Formula  Space group  Theory  Spin-only magnetisation [T]  observed
VCaBaF6  P-31c  r2SCAN with spin–orbit coupling  0.22  -
In3Mn2Zr3  P-62m  r2SCAN with spin–orbit coupling  0.31  -
Fe3HfB2  P6/mmm  r2SCAN with spin–orbit coupling  0.79  -
Ir4RhV5  P4/mmm  r2SCAN with spin–orbit coupling  0.24  -
Ti4MnSe8  F-43m  r2SCAN with spin–orbit coupling  0.28  -
Co2MnCr  P4/mmm  r2SCAN with spin–orbit coupling  0.67  -
RuFe3Sc2  P63/mmc  r2SCAN with spin–orbit coupling  0.80  -
Fe3Al  P63/mmc  r2SCAN with spin–orbit coupling  1.76  Fe3Al (Fm-3m): saturation magnetisation 1.4 T
NbCoRhIn  F-43m  r2SCAN with spin–orbit coupling  0.37  -
Cr2FeTe4  C2/m  r2SCAN with spin–orbit coupling  0.66  -
PtPdCo2  Cmmm  r2SCAN with spin–orbit coupling  1.07  -
Pd15MnSb4  P4/mmm  r2SCAN with spin–orbit coupling  0.18  -
Rh3Co2  C2/m  r2SCAN with spin–orbit coupling  1.13  -
Ga3Ni12Fe  P4/mmm  r2SCAN with spin–orbit coupling  0.54  -
Pt2Ni5Co  C2/m  r2SCAN with spin–orbit coupling  0.82  -
CoMnVTi  F-43m  r2SCAN with spin–orbit coupling  0.25  -